DFT results

Calculations on La4Ni2GaSi3BrF in R3m with r2SCAN+rVV10 yield a total magnetic moment per atom of 0.00 Bohr magnetons per atom.
With r2SCAN and r2SCAN+rVV10, we obtain for Ge(BF4)2 in C2 a refractive index for light polarized along the b axis of 1.450, a refractive index n for polarisation along θ = 30° from z, φ = 0° from x of 1.501 and a refractive index n for polarisation along θ = 60° from z, φ = 180° from x of 1.520.
Calculations on F₉K₃Sn in #15 with r2SCAN meta-GGA yield a zz component of the Sn electric-field-gradient tensor in its principal axis system of 3.10 ×10²¹ V/m² and a quadrupole asymmetry parameter for tin of 0.56.
With r2SCAN meta-GGA, we obtain for Sc3Au4Ga4 in Immm a N(EF) with SOC of 0.42 per eV per atom.
With r2SCAN meta-GGA, we obtain for AuF₆Ru in #148 a minimum ruthenium–fluorine bond distance d_min of 1.89 angstrom and a minimum gold–fluorine bond distance d_min of 2.38 angstrom.
Calculations on the CuO₂Ti₄(011) surface in #63 with r2SCAN meta-GGA yield a surface energy per unit area of 2.01 J/m^2.
Calculations on Ag₂O₇P₂ in #12 (shear strain of +3.38% between the [001] and [010] directions) with HSE06 hybrid DFT yield a theoretical Eg (direct) of 0.695 eV, a strain energy per atom of 1.844 meV/atom and a shear component of the stress tensor of 1.342 GPa.
With r2SCAN + SOC, we obtain for Ag₃S₂SbSe₂ in #5 (remark: The undoped crystal's own electrons and holes change the coefficient by 10 μV/K or more up to 10¹⁸ per cm³ at 600 K and up to 10¹⁹ at 900 K, and the second set's often at heavier doping and lower temperature too. Those values, of which some even have their sign reversed, hang on the gap, and on giving electrons and holes the same relaxation time. r2SCAN usually makes a gap too narrow. HSE06 gives these bands a gap of 1.07 eV) a thermopower S (undoped, T = 300 K) of -384 uV/K, a thermopower S (undoped, T = 600 K) of -250 uV/K and a thermopower S (undoped, T = 900 K) of -191 uV/K.
Calculations on the FeGe₃Mn₅(101̄0) surface in #193 with r2SCAN meta-GGA (remark: on (10−10), next to Mn) yield an activation barrier Ea for dissociative adsorption of CH₄(g) calculated with the r2SCAN functional of 1.165 eV, a r2SCAN dissociative adsorption energy of CH₄ (adjacent fragments) of 0.53 eV and an ETS for CH₄ dissociation in r2SCAN of 1.16 eV.
Calculations on La2Ru4IrB4 in Fmmm with r2SCAN meta-GGA yield an average Bader charge of La of 1.54 e, an average Bader charge of Ru of -0.31 e, an average Bader charge of Ir of -0.80 e and an average Bader charge of B of -0.26 e.
With r2SCAN+U, we obtain for CoFeIn₂O₆ in #156 a formation enthalpy of -1.64 eV/atom.
Calculations on Al₂Ga₃Y₂ in #63 with r2SCAN meta-GGA yield a volume-specific absorption cross-section σ_abs/V of a small sphere in H₂O (400–700 nm) of 11 μm²/μm³ and a volume-specific absorption cross-section σ_abs/V of a small sphere in H₂O (700–1350 nm) of 4.6 μm²/μm³.
With HISS+SOC, we obtain for AgCa₂Pd₄Sb₃ in #115 (remark: doubtful) a density of electronic states g(E) within roughly 0.2 eV on either side of the Fermi level of 0.318 states/eV per atom.
With r2SCAN meta-GGA, we obtain for Mg₄PdSb in #15 a lightness (L*) of 82, an a* (CIELAB colour) of 1, a colour coordinate b* of 0.00 and a chroma C* of 1.
With r2SCAN meta-GGA, we obtain for GaRh₂Y in #123 a zz component of the Y electric-field-gradient tensor in its principal axis system of 2.81 ×10²¹ V/m², a quadrupole asymmetry parameter for yttrium of 0.00, a zz component of the Rh electric-field-gradient tensor in its principal axis system of -6.85 ×10²¹ V/m², a quadrupole asymmetry parameter for rhodium of 0.34, a zz component of the Ga electric-field-gradient tensor in its principal axis system of 2.77 ×10²¹ V/m² and a quadrupole asymmetry parameter for gallium of 0.00.
With DFT (PBEsol), we obtain for Rh₅Ta₃ in #65 a lowest optical phonon frequency at Γ (imaginary shown as negative) of 101.1 cm-1.
Calculations on InNdZn in #194 with r2SCAN meta-GGA yield an average Bader charge of Nd of 1.39 e, an average Bader charge of Zn of -0.49 e and an average Bader charge of In of -0.89 e.
Calculations on Ir₂La₈Rh₃ in #12 with r2SCAN meta-GGA yield an elastic constant C46 of -0.3 GPa.
With r2SCAN meta-GGA, we obtain for AsHgP in #160 a r2SCAN gap without SOC of 0.61 eV.
Calculations on Cs₂F₆MnPb in #225 with r2SCAN+U yield an energy above hull (E_hull) of 0.0 meV/atom, a volumetric mass density of 5.60 g/cm3 and a ΔEf with SOC of -2.843 eV/atom.
With DFT-LDA, we obtain for the SeTeU(110) surface in #62 (film thickness 5.5 Å) a WF of 4.95 eV.
Calculations on Bi₂CaO₆ in #162 with r2SCAN+rVV10 yield a total magnetic moment per atom of 0.00 Bohr magnetons per atom.
Calculations on the random-alloy phase of (Co₀.₇₅Rh₀.₂₅)₂Si in #62 with r2SCAN meta-GGA yield a formation enthalpy of -0.40 eV/atom.
With r2SCAN+rVV10, we obtain for the Cu₂HfI₆(0001) surface in #147 a surface energy per unit area of 0.12 J/m^2.
Calculations on Co₃Mn₄Ni in #139 with r2SCAN meta-GGA yield a lightness (L*) of 75, an a* (CIELAB colour) of -1, a colour coordinate b* of -3 and a chroma C* of 4.
Calculations on P63/mmc MoS2(0001) on C2/m Lu2Si2O7(110) with r2SCAN+rVV10 with HSE06 band edges yield a VBO (MoS₂ − Lu₂Si₂O₇) of 2.47 eV and a CBO (MoS₂ − Lu₂Si₂O₇) of -2.81 eV.
Calculations on B substituting for N (site 2 of 2) in Ti4AlN3 in P63/mmc (4.17% B) with PBEsol+DMFT yield a maximum long-time d-shell magnetic moment in the paramagnetic phase of 0.087 Bohr magnetons and a maximum short-time (τ = 0) d-shell moment of 1.541 Bohr magnetons.
With r2SCAN meta-GGA, we obtain for ErInNi in #189 a zz component of the In electric-field-gradient tensor in its principal axis system of -4.22 ×10²¹ V/m², a quadrupole asymmetry parameter for indium of 0.60, an abs(CQ) for In of 78.7 MHz and an In NQR frequency ν_NQR (highest line) of 12.7 MHz.
With r2SCAN meta-GGA, we obtain for AgCuHgSe₄Si in #82 a mean phonon frequency ⟨ω⟩ for Ag atoms of 76 cm-1, a mean phonon frequency ⟨ω⟩ for Cu atoms of 116 cm-1, a mean phonon frequency ⟨ω⟩ for Hg atoms of 53 cm-1, a mean phonon frequency ⟨ω⟩ for Si atoms of 341 cm-1 and a mean phonon frequency ⟨ω⟩ for Se atoms of 152 cm-1.
With r2SCAN shifted to the HSE06 gap, we obtain for FeGa₂SSe₃ in #1 a direct absorption onset at α = 1 μm⁻¹ of 2.81 eV, a theoretical absorption threshold measured from the band-gap energy of 0.17 eV, a direct absorption onset at α = 10 μm⁻¹ of 4.01 eV, an α_dir(589 nm) of 0.00 per μm and an ideal PCE at 0.5 μm absorber thickness (direct transitions only) of 5.9 %.
Calculations on Sr3CaMnTi3O12 in Pma2 with r2SCAN+U yield an energy above hull (E_hull) of 18 meV/atom and a volumetric mass density of 4.99 g/cm3.
With r2SCAN+rVV10, we obtain for Br₆Na₂Pd in #14 a minimum palladium–bromine bond distance d_min of 2.49 angstrom and a minimum sodium–bromine bond distance d_min of 2.96 angstrom.